1. MgZn₂CdS₂Se₂ (Pm): SCAN+rVV10 volume 22.9 Å³ per atom
2. YSc₂Al (P4/mmm): r²SCAN volume 23.7 Å³ per atom